First-principles data

Task: estimate the EAM (force field) result for Co3PdPt3 [R3, #146].
Answer: unit-cell volume (hexagonal axes) 277.1 Å³ and number of atoms in the cell 21

Q: What does PBE+U give for Gd2Mg2Sb6Sr3 [Pbam, #55]?
A: The unit-cell volume (26 atoms) is 840.6 Å³.

Task: estimate the r2SCAN meta-GGA result for Ge2Lu2Sc [P4/mbm, #127].
Answer: unit-cell volume (10 atoms) 215.4 Å³

Task: estimate the DFT-LDA result for fluorite titanium dioxide [Fm-3m, #225].
Answer: unit-cell volume (12 atoms) 106.5 Å³

Q: What does DFT (PBEsol) give for CoNiSi2 [P21, #4]?
A: The unit-cell volume is 86.29 Å³, the number of atoms in the cell is 8 and the volume per atom is 10.79 Å³.

Q: What does optB88-vdW give for MgHfTe2 [P63/mmc]?
A: The unit-cell volume is 204.5 Å³ and the number of atoms in the cell is 8.

Q: What does r2SCAN+rVV10 give for Br6Cs2HgTa [Pmmn, #59]?
A: The unit-cell volume is 812.0 Å³ and the number of atoms in the cell is 20.

Task: estimate the DFT-LDA result for MoTi [Pm-3m, #221].
Answer: unit-cell volume 29.73 Å³, number of formula units Z 1 and volume per atom 14.87 Å³

Q: What does r2SCAN meta-GGA give for CaMg2Sb2 [P-3m1, #164]?
A: The unit-cell volume (Z = 1) is 142.6 Å³.

Task: estimate the HSE06 hybrid DFT result for lead titanate [R-3, #148].
Answer: unit-cell volume (hexagonal axes) 553.8 Å³ and number of atoms in the cell 30

Task: estimate the r2SCAN+rVV10 result for N8Y5Zr3 [R-3m, #166].
Answer: unit-cell volume (hexagonal axes) 642.7 Å³, number of atoms in the cell 48 and volume per atom 13.39 Å³

Q: What does DFT (PBEsol) give for Si2Sn [Cm, #8]?
A: The unit-cell volume (Z = 8) is 583.8 Å³ and the volume per atom is 24.32 Å³.

Q: What does r2SCAN+rVV10 give for BeMnNi6Te [Amm2, #38]?
A: The unit-cell volume is 455.8 Å³, the number of atoms in the cell is 36 and the volume per atom is 12.66 Å³.

Task: estimate the PET-MAD-S 1.6+D3(BJ) (machine-learned potential) result for cubic strontium fluoride.
Answer: unit-cell volume (Z = 4) 192.7 Å³

Task: estimate the vdW-DF-cx result for Hg2Zn3Se3Te2 [R3m].
Answer: unit-cell volume (hexagonal axes, 30 atoms) 854.4 Å³ and volume per atom 28.48 Å³

Task: estimate the DFT-LDA result for graphite (carbon) [P63/mmc, #194].
Answer: unit-cell volume (4 atoms) 34.16 Å³

Q: What does r2SCAN meta-GGA give for Mn5Sn [P-62m, #189]?
A: The unit-cell volume (Z = 1) is 95.22 Å³.

Q: What does r2SCAN+U give for FeO4Zn3 [Pmn21, #31]?
A: The unit-cell volume (16 atoms) is 192.3 Å³.

Q: What does r2SCAN+rVV10 give for Cl6Cs2LiPu [Fm-3m, #225]?
A: The unit-cell volume is 1161 Å³ and the number of atoms in the cell is 40.

Task: estimate the r2SCAN meta-GGA result for Cu11O16V4 [P-4m2, #115].
Answer: unit-cell volume 359.9 Å³, number of formula units Z 1 and volume per atom 11.61 Å³

Q: What does r2SCAN meta-GGA give for Mg4Sn2SiGeN8 [P1]?
A: The unit-cell volume is 200.1 Å³ and the number of formula units Z is 1.

Task: estimate the r2SCAN meta-GGA result for Ca12Cd3Pt2 [I4/mmm, #139].
Answer: unit-cell volume 1079 Å³, number of formula units Z 2 and volume per atom 31.74 Å³

Q: What does MS2 give for N2OSiTi [Cc, #9]?
A: The unit-cell volume is 281.8 Å³ and the number of formula units Z is 4.

Task: estimate the r2SCAN meta-GGA result for CaCu3Si2 [C2/m, #12].
Answer: unit-cell volume 377.2 Å³ and number of formula units Z 4